r2SCAN+U+rVV10 shifted to the HSE06 gap predicts that K3V2Cl7 (I4/mmm) has a refractive index at long wavelengths of 1.70, an electronic permittivity of 2.87, a refractive index at 589 nm of 1.72, a birefringence at long wavelengths of 0.002, a birefringence at 589 nm of 0.003 and a Abbe number of 42.